First-principles data

Th2Al (I4/mcm, tetragonal); r²SCAN; computed band gap: 0.00 eV; vs experimental value: band gap 0 eV (C16 (Al2Cu type), a metal, no gap)